First-principles data

According to r2SCAN, Li<sub>2</sub>AsHS<sub>4</sub> (Pmn2<sub>1</sub>, #31) has a cell volume of 337.4 Å³, a number of atoms in the cell of 16 and a volume per atom of 21.09 Å³.